PET-MAD-S 1.6 (machine-learned potential) run on ordered YTe1.25Se0.75 (space group No. 42) finished: cell volume V (48 atoms) = 1284 Å³, volume per atom = 26.75 Å³
PBE run on GeY2Te4 (space group I-4m2) finished: unit-cell volume = 457.7 Å³, number of atoms in the cell = 14